When BiMgZnO₄ (space group Imma, No. 74) is calculated with r2SCAN meta-GGA, the average QTAIM atomic volume of Bi is 14.7 Å^3, the average QTAIM atomic volume of Mg is 4.7 Å^3, the average QTAIM atomic volume of Zn is 11.8 Å^3 and the average QTAIM atomic volume of O is 14.4 Å^3. When holes in Sn(SO3)2 (space group P21/c) is calculated with r2SCAN + spin-orbit coupling, the peak thermoelectric power factor per relaxation time at 300 K is 6.6 ×10¹⁰ W/(m K² s), the peak thermoelectric power factor per relaxation time at 600 K is 14 ×10¹⁰ W/(m K² s) and the peak thermoelectric power factor per relaxation time at 900 K is 18 ×10¹⁰ W/(m K² s). We ran r2SCAN meta-GGA on yttrium sulfate (Y₂(SO₄)₃) (space group Pbcn, No. 60) and found that its convex hull distance ΔE_hull is 0.0 meV per atom, its energy of cohesion is 5.33 eV/atom and its volumetric mass density is 2.80 g/cm3. Measurements on Y2(SO4)3 (phase not stated) find a density of 2.61 g/cm³. We ran r2SCAN meta-GGA on orthorhombic Ca₃AsN (at 300 K) and found that its lattice thermal conductivity κ_L of an individual 100 nm crystallite along the a axis is 2.1 W m⁻¹ K⁻¹, its intragrain lattice thermal conductivity along b for a grain size of 100 nm is 2.0 W m⁻¹ K⁻¹ and its c-axis lattice thermal conductivity of a single 100 nm grain is 2.1 W m⁻¹ K⁻¹. We ran LDA+U on a 2D sheet of vanadium(III) oxychloride (VOCl) (space group Pmmn, No. 59) (2 layers) and found that its surface ionization potential is 6.92 eV. When CaP₂ (space group P2₁/c, No. 14) is calculated with r2SCAN meta-GGA, the mean atomic volume is 22.1 Å³/atom. We ran r2SCAN meta-GGA on a (110)-oriented surface of L12 VPd₃ (terminated by 2 Pd, with VPd beneath) and found that its work function Φ is 4.52 eV. We ran r2SCAN+rVV10 on Sc₃BSe₆ (space group P31m, No. 157) and found that its total magnetic moment per atom is 0.00 Bohr magnetons per atom.